DFT (r2SCAN) run on T1-Mo5Si3, isolated Mg impurity (remark: it replaces Mo; with a chemical potential of -0.31 eV for the replaced atom) finished: dissolution energy from the elemental solute = 0.63 eV